| compound | space group | functional | result |
|---|---|---|---|
| Cd3Zn2S2Se3 | Cm, monoclinic | Stillinger-Weber (force field) | conventional cell volume 489.6 Å³; number of formula units Z 2; volume per atom 24.48 Å³ |
| Mn3Co3BeB2 | P-6, hexagonal | PBE | volume of the unit cell 86.49 Å³; number of atoms in the cell 9 |
| Hg5Zn2Te7 | I-4m2, tetragonal | PBEsol | unit cell volume (Z = 2) 910.8 Å³; volume per atom 32.53 Å³ |
| YSc2GaN4 | P1 | PBEsol | unit cell volume (16 atoms) 189.2 Å³ |
| Hf2ZrS3Te3 | P3m1, trigonal | vdW-DF3-opt2 | volume of the unit cell 231.9 Å³; number of atoms in the cell 9 |
| Nb2Co2GaAs | I-42d, tetragonal | MACE-MPA-0 (machine-learned potential) | conventional cell volume (Z = 4) 378.7 Å³; volume per atom 15.78 Å³ |
| TiS2 | R-3m, rhombohedral | vdW-DF3-opt2 | cell volume V (hexagonal axes) 174.5 Å³; number of formula units Z 3 |
| Ti6P | P-31m, trigonal | HSE06 | unit cell volume (7 atoms) 122.2 Å³ |
| PdNi12Ag3 | P4/mmm, tetragonal | PET-OMat-S (machine-learned potential) | unit cell volume 196.9 Å³; number of formula units Z 1 |
| Ta3Mo13 | Amm2, orthorhombic | r2SCAN | conventional cell volume 512.6 Å³; number of formula units Z 2 |
| Na2OsO5(O2) | P21, monoclinic | r2SCAN | unit cell volume 329.6 Å³; number of atoms in the cell 20 |
| Mg6Ag2Ga | P-3m1, trigonal | SOGGA | cell volume (9 atoms) 171.7 Å³ |